Calculated properties

formula & space group & functional & result \\
\hline
orthorhombic CrCoIr2 & Pmmn & r2SCAN meta-GGA & magnetic moment on the chromium atom -2.18 μB; magnetic moment on the cobalt atom 2.04 μB; magnetic moment on the iridium atom 0.49 μB \\
hexagonal Nb2Co3Ga & P63/mmc & r2SCAN meta-GGA & magnetic moment on the niobium atom 0.41 μB; magnetic moment on the cobalt atom 1.90 μB; magnetic moment on the gallium atom -0.03 μB \\
cubic KBaAmWO6 & F-43m & r2SCAN meta-GGA & magnetic moment on the americium atom 5.29 μB; magnetic moment on the tungsten atom 0.05 μB \\
orthorhombic Co2Ge & Pnma & r2SCAN meta-GGA & magnetic moment on the germanium atom -0.04 μB \\